{"formula": "RbZn2(BO3)Br2", "sg": "#155", "xc": "r2SCAN", "frequency of the strongest Raman-active phonon [cm^-1]": 61, "% of total integrated Raman intensity in the dominant peak": 67, "Raman scattering efficiency of the most intense mode [×10⁻⁹ per cm per sr]": 72, "total Raman scattering efficiency [×10⁻⁹ per cm per sr]": 110, "average electronic dielectric constant": 2.55}
{"formula": "cubic NaClO3", "xc": "r2SCAN", "frequency of the strongest Raman-active phonon [cm^-1]": 943, "% of total integrated Raman intensity in the dominant peak": 39, "Raman scattering efficiency of the most intense mode [×10⁻⁹ per cm per sr]": 120, "total Raman scattering efficiency [×10⁻⁹ per cm per sr]": 320, "average electronic dielectric constant": 2.32, "lab value": "electronic permittivity 2.26 (square of refractive index, labelled sodium D line)"}
{"formula": "CdZnSeS", "sg": "P3m1", "xc": "r2SCAN", "frequency of the strongest Raman-active phonon [cm^-1]": 162, "% of total integrated Raman intensity in the dominant peak": 77, "Raman scattering efficiency of the most intense mode [×10⁻⁹ per cm per sr]": 420, "total Raman scattering efficiency [×10⁻⁹ per cm per sr]": 550, "average electronic dielectric constant": 6.01}
{"formula": "Na2O2", "sg": "#189", "xc": "r2SCAN", "frequency of the strongest Raman-active phonon [cm^-1]": 809, "% of total integrated Raman intensity in the dominant peak": 63, "Raman scattering efficiency of the most intense mode [×10⁻⁹ per cm per sr]": 85, "total Raman scattering efficiency [×10⁻⁹ per cm per sr]": 140, "average electronic dielectric constant": 2.36}
{"formula": "ScV3O9", "sg": "#15", "xc": "r2SCAN", "frequency of the strongest Raman-active phonon [cm^-1]": 1011, "% of total integrated Raman intensity in the dominant peak": 26, "Raman scattering efficiency of the most intense mode [×10⁻⁹ per cm per sr]": 410, "total Raman scattering efficiency [×10⁻⁹ per cm per sr]": 1600, "average electronic dielectric constant": 3.72}
{"formula": "BaCu2F8", "sg": "C2", "xc": "r2SCAN", "frequency of the strongest Raman-active phonon [cm^-1]": 91, "% of total integrated Raman intensity in the dominant peak": 24, "Raman scattering efficiency of the most intense mode [×10⁻⁹ per cm per sr]": 15000, "total Raman scattering efficiency [×10⁻⁹ per cm per sr]": 64000, "average electronic dielectric constant": 3.50}
{"formula": "LiAsF6·3H2O", "sg": "#186", "xc": "r²SCAN+rVV10 and r²SCAN", "frequency of the strongest Raman-active phonon [cm^-1]": 3750, "% of total integrated Raman intensity in the dominant peak": 29, "Raman scattering efficiency of the most intense mode [×10⁻⁹ per cm per sr]": 39, "total Raman scattering efficiency [×10⁻⁹ per cm per sr]": 140, "average electronic dielectric constant": 2.01}
{"formula": "Ag2Ga2TeSe3", "sg": "#5", "xc": "r²SCAN+rVV10 and r²SCAN", "frequency of the strongest Raman-active phonon [cm^-1]": 166, "% of total integrated Raman intensity in the dominant peak": 62, "Raman scattering efficiency of the most intense mode [×10⁻⁹ per cm per sr]": 8000, "total Raman scattering efficiency [×10⁻⁹ per cm per sr]": 13000, "average electronic dielectric constant": 8.30}
{"formula": "AlSiAsS", "sg": "P3m1", "xc": "r²SCAN+rVV10 and r²SCAN", "frequency of the strongest Raman-active phonon [cm^-1]": 183, "% of total integrated Raman intensity in the dominant peak": 58, "Raman scattering efficiency of the most intense mode [×10⁻⁹ per cm per sr]": 2400, "total Raman scattering efficiency [×10⁻⁹ per cm per sr]": 4100, "average electronic dielectric constant": 7.09}
{"formula": "La3YO6", "sg": "#148", "xc": "r2SCAN", "frequency of the strongest Raman-active phonon [cm^-1]": 284, "% of total integrated Raman intensity in the dominant peak": 28, "Raman scattering efficiency of the most intense mode [×10⁻⁹ per cm per sr]": 150, "total Raman scattering efficiency [×10⁻⁹ per cm per sr]": 550, "average electronic dielectric constant": 3.95}
{"formula": "4H-SnS2", "sg": "P63mc", "xc": "r²SCAN+rVV10 and r²SCAN", "frequency of the strongest Raman-active phonon [cm^-1]": 317, "% of total integrated Raman intensity in the dominant peak": 98, "Raman scattering efficiency of the most intense mode [×10⁻⁹ per cm per sr]": 6100, "total Raman scattering efficiency [×10⁻⁹ per cm per sr]": 6200, "average electronic dielectric constant": 6.65, "lab value": "SnS2 (P-3m1): electronic permittivity 7.6 (in the basal plane, infrared reflectivity)"}
{"formula": "RuSbAs", "sg": "#31", "xc": "r2SCAN", "frequency of the strongest Raman-active phonon [cm^-1]": 217, "% of total integrated Raman intensity in the dominant peak": 28, "Raman scattering efficiency of the most intense mode [×10⁻⁹ per cm per sr]": 6400, "total Raman scattering efficiency [×10⁻⁹ per cm per sr]": 23000, "average electronic dielectric constant": 21.21}
{"formula": "MgHgZn2S4", "sg": "#121", "xc": "r2SCAN", "frequency of the strongest Raman-active phonon [cm^-1]": 53, "% of total integrated Raman intensity in the dominant peak": 31, "Raman scattering efficiency of the most intense mode [×10⁻⁹ per cm per sr]": 390, "total Raman scattering efficiency [×10⁻⁹ per cm per sr]": 1300, "average electronic dielectric constant": 5.52}
{"formula": "ZnBeS2", "sg": "#122", "xc": "r2SCAN", "frequency of the strongest Raman-active phonon [cm^-1]": 320, "% of total integrated Raman intensity in the dominant peak": 48, "Raman scattering efficiency of the most intense mode [×10⁻⁹ per cm per sr]": 130, "total Raman scattering efficiency [×10⁻⁹ per cm per sr]": 270, "average electronic dielectric constant": 5.23}
{"formula": "orthorhombic SiS2", "sg": "#72", "xc": "r²SCAN+rVV10 and r²SCAN", "frequency of the strongest Raman-active phonon [cm^-1]": 433, "% of total integrated Raman intensity in the dominant peak": 51, "Raman scattering efficiency of the most intense mode [×10⁻⁹ per cm per sr]": 660, "total Raman scattering efficiency [×10⁻⁹ per cm per sr]": 1300, "average electronic dielectric constant": 3.93}